{"formula": "BaCd2Pb2", "sg": "I4/mmm, tetragonal", "xc": "r²SCAN, from the optical spectrum", "Drude plasma frequency [eV]": 3.72}
{"formula": "NbMoSeS2", "sg": "P2_1/m, monoclinic", "xc": "r²SCAN, from the optical spectrum", "Drude plasma frequency [eV]": 2.59}
{"formula": "Mg3Ag12Hg3Ga2", "sg": "R32, rhombohedral", "case": "wavelength: 633, thickness: 10", "xc": "PBEsol, from the optical spectrum", "Drude plasma frequency [eV]": 3.92}
{"formula": "LiPt2Ga4", "sg": "R-3m", "xc": "r²SCAN, from the optical spectrum", "Drude plasma frequency [eV]": 7.84}
{"formula": "BaMg2SnBi", "sg": "P4/nmm, tetragonal", "case": "wavelength: 633, thickness: 10", "xc": "r²SCAN+rVV10, from the optical spectrum", "Drude plasma frequency [eV]": 4.08}
{"formula": "HfW2N", "sg": "I4/mmm, tetragonal", "case": "wavelength: 633, thickness: 10", "xc": "r²SCAN, from the optical spectrum", "Drude plasma frequency [eV]": 3.78}
{"formula": "BaPt2Cd2", "sg": "I4/mmm, tetragonal", "xc": "r²SCAN, from the optical spectrum", "Drude plasma frequency [eV]": 4.39}
{"formula": "Rh6CdAs4", "sg": "P-6m2", "xc": "r²SCAN, from the optical spectrum", "Drude plasma frequency [eV]": 2.57}
{"formula": "BaZn4As2", "sg": "Cmmm, orthorhombic", "xc": "r²SCAN+rVV10, from the optical spectrum", "Drude plasma frequency [eV]": 3.99}
{"formula": "Lu2TaAlC2", "sg": "P6_3/mmc, hexagonal", "xc": "r²SCAN, from the optical spectrum", "Drude plasma frequency [eV]": 4.66}
{"formula": "Lu2H3Br2", "sg": "R-3m", "xc": "r²SCAN+rVV10, from the optical spectrum", "Drude plasma frequency [eV]": 2.92}
{"formula": "klockmannite CuSe", "xc": "r²SCAN+rVV10, from the optical spectrum", "Drude plasma frequency [eV]": 3.31}
{"formula": "Cu3Te2Se", "sg": "Pmmn, orthorhombic", "xc": "r²SCAN+rVV10, from the optical spectrum", "Drude plasma frequency [eV]": 2.91}
{"formula": "AcB6", "sg": "Pm-3m, cubic", "xc": "r²SCAN, from the optical spectrum", "Drude plasma frequency [eV]": 5.86}
{"formula": "BaIn", "sg": "Pm-3m", "case": "wavelength: 633, thickness: 10", "xc": "PBE, from the optical spectrum", "Drude plasma frequency [eV]": 4.23}
{"formula": "RbMoO3", "sg": "Pm-3m", "xc": "r²SCAN, from the optical spectrum", "Drude plasma frequency [eV]": 4.95}
{"formula": "BaPd2Ge2", "sg": "I4/mmm, tetragonal", "case": "wavelength: 633, thickness: 10", "xc": "PBE, from the optical spectrum", "Drude plasma frequency [eV]": 4.70}
{"formula": "ScTi2PtN", "sg": "I4/mcm, tetragonal", "xc": "r²SCAN+rVV10, from the optical spectrum", "Drude plasma frequency [eV]": 2.39}
{"formula": "Na8Ga26N25", "sg": "P3m1, trigonal", "case": "wavelength: 633, thickness: 10", "xc": "r²SCAN, from the optical spectrum", "Drude plasma frequency [eV]": 2.43}
{"formula": "Y3Mg3Pt4Au2", "sg": "P-3m1", "xc": "r²SCAN, from the optical spectrum", "Drude plasma frequency [eV]": 6.18}
{"formula": "BaOsO3", "sg": "Pm-3m", "xc": "r²SCAN, from the optical spectrum", "Drude plasma frequency [eV]": 4.08}
{"formula": "hexagonal Pt2Si", "xc": "r²SCAN, from the optical spectrum", "Drude plasma frequency [eV]": 3.97}
{"formula": "YCuSb2", "sg": "P4/nmm, tetragonal", "xc": "r²SCAN+rVV10, from the optical spectrum", "Drude plasma frequency [eV]": 5.02}
{"formula": "Li2PtH2", "sg": "Immm, orthorhombic", "case": "wavelength: 633, thickness: 10", "xc": "r²SCAN, from the optical spectrum", "Drude plasma frequency [eV]": 4.42}
{"formula": "Mg2TiPd3", "sg": "P-3m1, trigonal", "case": "wavelength: 633, thickness: 10", "xc": "PBEsol, from the optical spectrum", "Drude plasma frequency [eV]": 4.66}
{"formula": "Nb2InC MAX phase", "sg": "P63/mmc", "xc": "r²SCAN+rVV10, from the optical spectrum", "Drude plasma frequency [eV]": 4.26}
{"formula": "Ca5Ga2N4", "sg": "Cmce, orthorhombic", "xc": "r²SCAN, from the optical spectrum", "Drude plasma frequency [eV]": 2.13}
{"formula": "TiOF", "sg": "P4/mmm", "xc": "r²SCAN+rVV10, from the optical spectrum", "Drude plasma frequency [eV]": 4.92}
{"formula": "L12 ZrPt3", "sg": "Pm-3m, cubic", "xc": "r²SCAN, from the optical spectrum", "Drude plasma frequency [eV]": 2.35}
{"formula": "LuIr2B2", "sg": "I4/mmm, tetragonal", "case": "wavelength: 633, thickness: 10", "xc": "PBEsol, from the optical spectrum", "Drude plasma frequency [eV]": 5.51}
{"formula": "SrGa3Si", "sg": "I4mm", "case": "wavelength: 800, thickness: 10", "xc": "PBE, from the optical spectrum", "Drude plasma frequency [eV]": 5.07}
{"formula": "ZrMoP", "sg": "P-62m", "xc": "r²SCAN, from the optical spectrum", "Drude plasma frequency [eV]": 2.41}